| formula | space group | case | functional | remark | theoretical smallest direct gap [eV] | experiment |
|---|---|---|---|---|---|---|
| Tl3AsSe3 | R3m | (11-20) surface, 14.7 Å film | HSE06@PBE | - | 1.550 | bulk Tl3AsSe3 (R3m): band gap 1.3 eV |
| Lu2S3 (lutetium sulfide) | R-3 | - | HSE06 | - | 3.694 | - |
| NiMoF6 (nickel molybdenum fluoride) | R-3 | - | r²SCAN+rVV10 | - | 0.630 | - |
| WOCl4 | I4 | - | DD-RSH-CAM | - | 3.701 | - |
| Mg2CdZnO4 (magnesium cadmium zinc oxide) | Pm | ε_[100] = -0.8%, uniaxial | HSE06@PBE | - | 2.990 | - |
| CdZn3S3Se | R3m | - | sX-LDA | - | 2.165 | - |
| Ca4AsSe2Cl | I4/mmm | on the lattice of Ca4AsS2Cl | HSE06 | - | 2.087 | - |
| CaCu2O2 (calcium copper oxide) | I41/amd | - | HSE06 | - | 2.849 | - |
| MgCdSe2 (magnesium cadmium selenide) | P-4m2 | (001) plane strained biaxially by -3.6% | HSE06 | - | 2.449 | - |
| Ba2Cd2As2O | I4/mmm | - | HSE06 | doubtful | 0.342 | - |
| Na2LaO6I | R-3 | (11-20) plane strained biaxially by +2% | DD-PBE0 | - | 5.733 | - |
| C26H28N4O2 | P21/c | - | r²SCAN+D3(BJ) | - | 2.179 | - |